Calculated properties

r²SCAN with HSE06 band edges gives a tellurium self-interstitial in Bi2Te4O11 (P21/c, monoclinic) (in the growth that favours it most) a formation energy E_f of the defect with charge -2 for a Fermi level at the top of the valence band of 8.18 eV. PET-MAD-S 1.6 (machine-learned potential) gives WBaS4 (I41/a, tetragonal) a wavenumber of the lowest-lying optical phonon at the Brillouin zone centre (negative if imaginary) of 27.76 cm⁻¹. r2SCAN gives Ta2Pt2GaAl (Pm) a theoretical band gap Eg of 0.97 eV. r²SCAN+rVV10 gives RhLaBa (R-3m, rhombohedral) an atomic volume of 36.8 A^3/atom. r²SCAN+U gives UGaNaCl6 (P-31c, trigonal) a modulus of the gallium nuclear quadrupole coupling e²Qq/h of 0.538 MHz, a maximum gallium nuclear quadrupole resonance (NQR) frequency of 0.269 MHz, a Vzz(Cl) of 4.35 ×10²¹ V/m², an asymmetry parameter of the electric field gradient at Cl of 0.76, a modulus of the chlorine nuclear quadrupole coupling e²Qq/h of 8.60 MHz and a maximum chlorine nuclear quadrupole resonance (NQR) frequency of 4.70 MHz. r2SCAN predicts that CoGe2 (Fm-3m, cubic) has a lowest principal value of ρe-ph at 300 K from r2SCAN with any correction for spin-orbit interaction of 19.07 μΩ·cm. r2SCAN predicts that BiPd4Sb (C2/m, monoclinic) has a formation energy per atom of -0.30 eV atom⁻¹. PBEsol gives SnPdBaSi2 (I4mm, tetragonal) a wavenumber of the lowest-lying optical phonon at the Brillouin zone centre (negative if imaginary) of 85.14 cm⁻¹. r2SCAN predicts that Ga2Ir2NiMnTi2 (P-4m2, tetragonal) has a CIELAB lightness L* of 77, a CIE 1976 a* coordinate of 1, a b* coordinate in CIELAB colour space of 0.00 and a chroma (C*ab) of 1. r2SCAN predicts that IrY5S4 (I4/mmm, tetragonal) has an unscreened intraband plasma energy of 3.72 eV, a minimum Drude plasma frequency over polarization directions of 2.34 eV, an energy of the lowest plasmon mode of 13.16 eV, a plasmonic FOM (−Re ε/Im ε) at 633 nm of 0.28, a solar absorptivity of the opaque material of 46 % and a luminous transmittance of a 10 nm thick film of 61 %. PET-OMat-S (machine-learned potential) gives NiCo2TaSi5 (P3m1, trigonal) a C44 of 71.32 GPa, a Hill-averaged Poisson ratio of 0.301, a speed of sound (longitudinal, polycrystalline) of 6.188 km/s, a polycrystalline transverse sound velocity of 3.303 km/s and a Debye temperature ΘD from the average sound velocity of 459.2 K. r²SCAN+rVV10 predicts that Al2CaTe4 (Cccm, orthorhombic) has a NN Al–Te separation of 2.62 Å and a NN Ca–Te separation of 3.38 Å. r2SCAN predicts that WV8Hf3 (P3m1, trigonal) has a bulk resistivity times mean free path along the axis where the product is largest of 16.2 ×10⁻¹⁶ Ω m². r²SCAN+rVV10 with HSE06 band edges gives a sulfur self-interstitial in bulk Janus 2H-MoSeS (remark: further charges may be stable) a (0/2-) defect level above the top of the valence band of 1.27 eV and a (0/2-) defect level below the bottom of the conduction band of 0.09 eV. HISS gives BiIn2SbSe4 (P2/m, monoclinic) an atomic volume of 27.7 A^3/atom. r2SCAN gives Y2ZnSnGe (Pmmn) a Vzz(Sn) of 3.40 ×10²¹ V/m², an asymmetry parameter of the electric field gradient at Sn of 0.85, a Vzz(Ge) of 4.60 ×10²¹ V/m², an asymmetry parameter of the electric field gradient at Ge of 0.32, a modulus of the germanium nuclear quadrupole coupling e²Qq/h of 21.8 MHz and a maximum germanium nuclear quadrupole resonance (NQR) frequency of 3.60 MHz.